Computed values

PBEsol+SOC gives IrO6PRb (P312, trigonal) a magnetic moment of 0.09 μB per atom.
r2SCAN+U+rVV10 gives CuFe2Cl8 (copper iron chloride) (C2/m, monoclinic) a calculated least direct gap of 1.15 eV.
r2SCAN predicts that Ni2PtCu (I-4m2) has an electrons per atom (filled shells, Ni 3d) of 8.8, a band centre from the Fermi level (filled shells, Ni 3d) of -2.02 eV, an electrons per atom (filled shells, Pt 5d) of 9.1, a band centre from the Fermi level (filled shells, Pt 5d) of -3.75 eV, an electrons per atom (filled shells, Cu 3d) of 9.7 and a band centre from the Fermi level (filled shells, Cu 3d) of -2.81 eV.
LDA gives SnTe2 (tin telluride) (P-3m1, trigonal) a calculated band gap of 0.00 eV.
r2SCAN+U predicts that the (10-1) surface plane of Y2CoMnO6 (yttrium cobalt manganese oxide) (P2_1/c, monoclinic) (outermost layer O, subsurface O and O) has a surface energy of 1.61 J/m².
r2SCAN predicts that Cs3Pu(PO4)2 (C2/m) has a formation energy of -2.69 eV per atom.
derived from AMSET without the carriers' screening of phonons (r2SCAN's bands fitted to HSE06's, with spin-orbit coupling), and from the phonons' Boltzmann equation (r2SCAN) gives In6MoO12 (indium molybdenum oxide) (R-3, rhombohedral) a peak figure of merit with electrons at 900 K for the lattice scaled from 300 K of 0.071.
HSE06 + SOC gives negative charge carriers (e⁻) in ScAuGe (scandium gold germanide) (P6_3mc, hexagonal) a Seebeck coefficient at 900 K (doping 1e+18 per cm³) of 10 μV/K, a Seebeck coefficient at 900 K (doping 1e+19 per cm³) of 9 μV/K, a Seebeck coefficient at 900 K (doping 1e+20 per cm³) of 2 μV/K and a Seebeck coefficient at 900 K (doping 1e+21 per cm³) of -49 μV/K.
r2SCAN gives a self-trapped hole (STH) in BeP2 (beryllium phosphide) (C2/c, monoclinic) (remark: no self-trapped carrier was found) a trapping energy of 0.00 eV.
B3PW91 gives Ba2CoO2S2Zn (P3m1, trigonal) a magnetic moment of 0.38 μB per atom.
r2SCAN+rVV10 shifted to the HSE06 gap gives ClHSeTl2 (P2_1/m, monoclinic) a refractive index at 589 nm (at 4° from c) of 2.59, a refractive index at 589 nm (nearly perpendicular to the bc plane) of 2.90 and a refractive index at 589 nm (along b) of 2.96.
r2SCAN+U predicts that La2NiSnO6 (lanthanum nickel tin oxide) (R-3, rhombohedral) has a largest spin moment within a sphere of 1.70 μB.
HSE06 gives La4CoO8 (lanthanum cobalt oxide) (C2/c, monoclinic) a calculated band gap of 2.66 eV.
r2SCAN predicts that a V(S)[0] center in AgCuIn2S4 (silver copper indium sulfide) (I-4, tetragonal) (in the sulfur-rich limit) has a formation energy of 2.01 eV.
PET-OMat-S (machine-learned potential) predicts that HfNbCoSi2 (hafnium niobium cobalt silicide) (C2/m, monoclinic) (-1.5% (010) biaxial strain) has a volume of 14.7 Å³ per atom.
r2SCAN shifted to the HSE06 gap gives Ba2O7P2 (Pnma, orthorhombic) a refractive index at long wavelengths of 1.62, an electronic permittivity of 2.62, a refractive index at 589 nm of 1.63, a birefringence at long wavelengths of 0.007, a birefringence at 589 nm of 0.008 and a Abbe number of 73.
r2SCAN gives the (110) surface of Sr3In2P4 (Pnnm) a surface energy of 0.72 J/m².
r2SCAN+U+rVV10 predicts that Ag2Mn3Br8 (silver manganese bromide) (R-3m, rhombohedral) has a magnetic moment of 0.00 μB per atom.
r2SCAN gives Gd2Zr2N3 (gadolinium zirconium nitride) (C2/m, monoclinic) a shear modulus of 99 GPa and a Young's modulus of 245 GPa.
r2SCAN gives SrMg3GeN4 (I41/a) an elastic constant (C11) of 203 GPa, an elastic constant (C12) of 81.8 GPa, an elastic constant (C13) of 72.1 GPa, an elastic constant (C33) of 232 GPa, an elastic constant (C44) of 69.6 GPa and an elastic constant (C66) of 92.2 GPa.
r2SCAN predicts that Y2MoO4(SeO3)2 (P-1) has an electron mass (at 12° from a) of 5.3 m_e and an electron mass (at 12° from the normal to the ac plane) of 9.5 m_e.
ensemble Monte Carlo (on r2SCAN's valleys corrected by HSE06) predicts that AsInSe (Pnma, orthorhombic) has a drift velocity of electrons at 100 kV/cm of 0.71 10⁷ cm/s.
r2SCAN with HSE06 band edges predicts that a Fe(i) center in monoclinic O2Zr (P2_1/c, monoclinic) (remark: further charges may be stable) has an emission width at 300 K (electron capture at charge +3) of 0.60 eV.
r2SCAN+rVV10 predicts that SbSc5Te4 (Immm, orthorhombic) has a wavelength (dip in reflectance) of 720 nm and a reflectance (dip in reflectance) of 23 %.
r2SCAN gives LaMnN3 (lanthanum manganese nitride) (P-1, triclinic) an elastic constant (C45) of 1.4 GPa, an elastic constant (C46) of -0.9 GPa and an elastic constant (C56) of -3.7 GPa.
r2SCAN predicts that PtAlO2 (platinum aluminum oxide) (P6_3/mmc, hexagonal) has a mean Bader basin volume (Pt) of 16.6 Å³, a mean Bader basin volume (Al) of 3.1 Å³ and a mean Bader basin volume (O) of 10.9 Å³.
r2SCAN predicts that YNi3B2 (yttrium nickel boride) (P6/mmm, hexagonal) has an electrons per atom (filled shells, Y 4d) of 2.2, a band centre from the Fermi level (filled shells, Y 4d) of -3.48 eV, an electrons per atom (filled shells, Ni 3d) of 8.7, a band centre from the Fermi level (filled shells, Ni 3d) of -2.88 eV, an electrons per atom (filled shells, B 2p) of 2.7 and a band centre from the Fermi level (filled shells, B 2p) of -4.20 eV.
r2SCAN gives the Pd-Cu-Au compound Pd3Cu5Au3 (Cm, monoclinic) a bulk modulus of 166 GPa.
r2SCAN+rVV10 predicts that BNbS (R-3m, rhombohedral) has a reflectance (450 nm) of 41 %, a reflectance (550 nm) of 42 %, a reflectance (633 nm) of 40 % and a reflectance (650 nm) of 38 %.
r2SCAN+D3(BJ) gives Na substituting for Sr in SrY2O4 (Cmcm) (25% Na) a net spin moment of the cell of 1 μB and a largest spin moment on one atom of 0.134 μB.
r2SCAN gives Hf2N2O (P1, triclinic) an electron effective mass of 0.59 electron masses.
r2SCAN gives the Hf-Rh-Zn compound Hf3RhZn2 (P4/mmm, tetragonal) a field gradient Vzz (Rh) of -6.18 ×10²¹ V/m², a field gradient's asymmetry (Rh) of 0.00, a field gradient Vzz (Zn) of 0.90 ×10²¹ V/m², a field gradient's asymmetry (Zn) of 0.00, a quadrupole coupling size (Zn) of 2.66 MHz and a highest NQR line (Zn) of 0.798 MHz.